First-principles data

IrBrCl6 in C2/c | HSE06 | theoretical bandgap energy 0.88 eV